| Compound | Space group | Functional | Result |
|---|---|---|---|
| Rb2TaBr6 | I4/mmm | r2SCAN+rVV10 | unit-cell volume 577.4 Å³; number of atoms in the cell 18 |
| YRhGa | Pnma | PET-OMAD-S (machine-learned potential) | unit-cell volume 220.0 Å³; number of formula units Z 4; volume per atom 18.34 Å³ |
| Pd$_3$Cd$_4$ | Immm | r²SCAN | unit-cell volume (14 atoms) 246.0 Å³; volume per atom 17.57 Å³ |
| ScAlN$_2$ | P$\bar{4}$m2 | PET-OMAD-S (machine-learned potential) | unit-cell volume 49.06 Å³; number of formula units Z 1; volume per atom 12.27 Å³ |
| PtAg$_3$ | C2/m | PBEsol | unit-cell volume 128.9 Å³; number of atoms in the cell 8 |
| Y2Pd2Cu15 | R-3m | r²SCAN | unit-cell volume (hexagonal axes) 781.5 Å³; number of formula units Z 3 |
| MnAlF$_5$ | Cmcm | r²SCAN | unit-cell volume (Z = 4) 336.8 Å³ |
| AlSiCN | Pmc2$_1$ | r²SCAN | unit-cell volume (32 atoms) 332.2 Å³; volume per atom 10.38 Å³ |
| WOsB$_3$ | P6$_3$mc | r²SCAN | unit-cell volume 98.70 Å³; number of atoms in the cell 10 |
| LiNi$_3$NbO$_6$ | C2 | r2SCAN+U | unit-cell volume (22 atoms) 218.2 Å³; volume per atom 9.920 Å³ |
| Cs$_6$K$_4$Pd$_3$Pt$_2$C$_{10}$ | Cm | r²SCAN | unit-cell volume 1364 Å³; number of atoms in the cell 50 |
| PdNiO2 | R-3m | HSE06 | unit-cell volume (hexagonal axes, Z = 3) 126.3 Å³ |
| LiCaBi | Pnma | HSE06 | unit-cell volume 312.0 Å³; number of formula units Z 4; volume per atom 26.00 Å³ |
| CsRb$_2$Ag$_2$GaS$_4$ | P2$_1$/c | r2SCAN+rVV10 | unit-cell volume (40 atoms) 1225 Å³ |
| Cu$_2$Nb$_3$S$_6$Te | Amm2 | PBEsol | unit-cell volume 432.8 Å³; number of atoms in the cell 24 |
| rocksalt RbCl | - | PBEsol | unit-cell volume (8 atoms) 279.7 Å³ |